Simulation summary

Within r2SCAN+U with the gap of HSE06, with independent particles, triclinic Fe$_{13}$Ti$_{7}$O$_{30}$ [P1] (gap: HSE06, wavelength: 248, period: 100, width: 30, height: 150) is found to have an optical constant n of the film at a wavelength of 248 nm of 2.45 and an imaginary part of the film's refractive index at 248 nm of 1.01.
Within r2SCAN, with independent particles, orthorhombic La$_{6}$TiRu$_{2}$N$_{9}$ [Immm] (gap: HSE06, wavelength: 248, period: 100, width: 30, height: 150) is found to have an optical constant n of the film at a wavelength of 248 nm of 2.50 and an imaginary part of the film's refractive index at 248 nm of 1.28.